First-principles data

hexagonal GaN, silicon–silicon defect pair (Si_Ga–Si_Ga) | hybrid DFT (HSE06) | pair binding energy (> 0 is attractive) for Si_Ga[+1] + Si_Ga[+1] → (Si_Ga–Si_Ga)[+2]: -0.59 eV